| compound | symmetry | functional | result |
|---|---|---|---|
| monoclinic LaPt₃Ge₂ | C2/m, No. 12 | r2SCAN | conventional cell volume (36 atoms) 668.5 Å³ |
| La2O3 | Pnma | r2SCAN | unit-cell volume (Z = 4) 347.6 Å³; volume per atom 17.38 Å³ |